DFT results

Formula & Symmetry & System & Method & Magnetization M [Bohr magnetons per atom] \\
\hline
cesium silver ruthenium chloride (CsAgRuCl$_6$) & P312, #149 & - & DFT-r2SCAN & 0.22 \\
Pt$_6$SbAsTe$_2$ & R3m, #160 & - & r²SCAN+D4 & 0.00 \\
Zn$_2$VO(PO$_4$)$_2$ & I4cm, #108 & - & r²SCAN+U & 0.00 \\
Zr2NbS6 & C2/m & - & r²SCAN+rVV10 & 0.00 \\
calcium indium hydride (Ca$_3$InH$_2$) & Cmcm, #63 & - & DFT-r2SCAN & 0.15 \\
spinel Lu$_2$CdSe$_4$ & - & - & r²SCAN+rVV10 & 0.00 \\
corundum-type divanadium trioxide & R$\bar{3}$c, #167 & under +2.25% shear between [0001] and [11$\bar{2}$0] & optB88-vdW & 0.77 \\
Pt$_{14}$VW & P4/mmm & - & DFT-r2SCAN & 0.00 \\